First-principles data

compound & symmetry & theory & remark & result \\
\hline
SnZnCu$_{2}$Se$_{3}$S & Cm & r²SCAN & - & interband ε2 (3 eV) 3.4; interband ε2 (5 eV) 6.5 \\
GaInCoLa$_{2}$ & P4/mmm & r²SCAN & - & mean Bader basin volume (La) 24.5 Å³; mean Bader basin volume (Co) 16.9 Å³; mean Bader basin volume (In) 38.2 Å³; mean Bader basin volume (Ga) 24.4 Å³ \\
CoSrBaN$_{2}$ & C2/m & Boltzmann equation in r2SCAN & without scattering by spins & ratio of the best direction's lattice thermal conductivity to the worst's at 300 K by the Boltzmann equation in r2SCAN 1.42; lattice thermal conductivity in its worst direction at 300 K by the Boltzmann equation in r2SCAN 1.90 W/(m K); mean lattice thermal conductivity in r2SCAN at 300 K 2.27 W/(m K) \\
Al$_{2}$MgSe$_{4}$ & I$\bar{4}$2m & r2SCAN+rVV10 & without LO-TO splitting & highest zone-center phonon 420 cm⁻¹ \\
Ni$_{6}$ScGe$_{6}$ & P6/mmm & r²SCAN & - & states at the Fermi level per eV per atom of its element (Sc 3d) 0.52; states at the Fermi level per eV per atom of its element (Ni 3d) 0.37; states at the Fermi level per eV per atom of its element (Ge 4s) 0.020; states at the Fermi level per eV per atom of its element (Ge 4p) 0.16 \\
AmBr$_{2}$ & Pnma & r2SCAN+rVV10 & - & sizes of spin moments (with spin-orbit coupling, Am) 6.47 μB; net spin moment (with spin-orbit coupling) 6.87 μB per formula unit \\
SnZnNa$_{2}$Se$_{4}$ & I$\bar{4}$2m & GW (G₀W₀@r2SCAN) & - & computed band gap 2.81 eV \\
Pt$_{5}$Pd$_{4}$ & Immm & r²SCAN & - & formation energy -0.03 eV per atom \\